DFT results

KYPuCl6 (P-31c) by r2SCAN+rVV10 -> net spin moment 0.7 μB/atom
CuTe₄TlU (P2₁/m, No. 11) by r2SCAN+rVV10 -> net spin moment 0.0 μB/atom
Ag₂Mn₃O₈Se₂Sr₄ (I4/mmm, No. 139) by r2SCAN meta-GGA -> net spin moment 0.6 μB/atom
Na₃NiO₆Tl₂ (C2/m, No. 12) by r2SCAN+U -> net spin moment 0.0 μB/atom
Cd₃MnTe₄ (Pmm2, No. 25) by HSE06 hybrid DFT -> net spin moment 0.0 μB/atom
O₈Ti₃Zn₂ (P31c, No. 159) by r2SCANh -> net spin moment 0.0 μB/atom
Cs₂MnSe₄Si (Fddd, No. 70) by r2SCAN+rVV10 -> net spin moment 0.0 μB/atom
CoNa₃O₈Sc₃ (R3̄m, No. 166) by r2SCAN+U -> net spin moment 0.0 μB/atom
Bi₄Cu₃La₃ (I4̄3d, No. 220) by r2SCAN meta-GGA -> net spin moment 0.0 μB/atom
ZrFe2Pd9 (P4/mmm) by PBEsol+SOC -> net spin moment 0.7 μB/atom
Al₇Hf₆ (R3̄m, No. 166) by r2SCAN meta-GGA -> net spin moment 0.0 μB/atom
CrMnAs2 (Pmn21) by DFT-LDA -> net spin moment 0.7 μB/atom
CrGe (P2₁3, No. 198) by r2SCAN meta-GGA -> net spin moment 0.0 μB/atom
BaO₆ (C2/c, No. 15) by r2SCAN meta-GGA -> net spin moment 0.0 μB/atom
Fe₄MnTi (F4̄3m, No. 216) by r2SCAN meta-GGA -> net spin moment 1.9 μB/atom
Cu₂₄PSe₃₂Ta₇ (P4̄3m, No. 215) by HSEsol -> net spin moment 0.0 μB/atom